Calculated properties

crystal, space group, case, functional, remark, result
chalcopyrite BeSiN2, -, nitrogen vacancy defect (Vac(N)), r2SCAN with HSE06 band edges, -, "E_ZPL (electron capture, initial charge +2) 3.99 eV; Franck–Condon shift for electron capture at charge +2 1.26 eV; avg. phonon energy (e⁻ capture at q = +2) 72 meV; lower limit on the Huang–Rhys factor for electron capture by a center of charge +2 17.4; classical electron capture barrier for charge state +2 1.48 eV; PL peak position for radiative electron capture by the +2 charge state 2.73 eV"
rutile (TiO2), -, aluminum at an interstitial site (Al(i)), DD-RSH-CAM, -, "no-phonon line energy for hole trapping by the defect in charge state +2 3.12 eV; lattice reorganization energy λ (h⁺ capture, initial q = +2) 1.02 eV; average phonon energy ⟨ħω⟩ for hole trapping at a defect of charge +2 83 meV; lower-bound estimate of the Huang–Rhys parameter S for hole trapping in charge state +2 12.2; classical energy barrier for hole capture by multiphonon emission at charge +2 1.08 eV; free-to-bound emission peak (radiative hole capture, initial q = +2) 2.10 eV"
rhombohedral LaAlO3, -, nitrogen-for-oxygen substitution (N(O)), DFT-HSE06, further charges may be stable, "E_ZPL (electron capture, initial charge 0) 3.47 eV; Franck–Condon shift for electron capture at charge 0 1.06 eV; avg. phonon energy (e⁻ capture at q = 0) 63 meV; lower limit on the Huang–Rhys factor for electron capture by a center of charge 0 16.7; classical electron capture barrier for charge state 0 1.38 eV; PL peak position for radiative electron capture by the 0 charge state 2.41 eV"
orthorhombic ordered Mg0.75Hg0.25O, Cmmm, "nickel-for-magnesium substitution (Ni(Mg)), site 2a at 0 0 0", r2SCAN with HSE06 band edges, -, "E_ZPL (electron capture, initial charge +2) 1.17 eV; Franck–Condon shift for electron capture at charge +2 0.73 eV; avg. phonon energy (e⁻ capture at q = +2) 62 meV; lower limit on the Huang–Rhys factor for electron capture by a center of charge +2 11.9"